Calculated properties

Compound	Symmetry	Method	B0 [GPa]
PrTl3	Pm-3m	DFT-r2SCAN	52